At the r2SCAN level, a (102)-oriented surface of orthorhombic PrRuAl$_4$ in #51 shows an E$_{surf}$ of 1.5 J/m2.
According to HSE06, the (100) surface of V5Al2 in C2/m (4.6 Å film) (remark: doubtful: it includes the strain energy of another functional's geometry) has an E$_{surf}$ of 2.5 J/m2.